Calculated properties

When rutile germanium dioxide (P4₂/mnm, #136) (+1.5% shear strain between [001] and [100]) is calculated with MACE-MPA-0 (machine-learned potential), the min. optical phonon freq. at Γ (imag. as negative) is 159.5 cm-1.

We ran HSE12 on ordered Sc₀.₂Ga₀.₄Al₀.₄N (R3m, #160) (-1% biaxial strain in the (0001) plane) and found that its min. optical phonon freq. at Γ (imag. as negative) is 62.20 cm-1.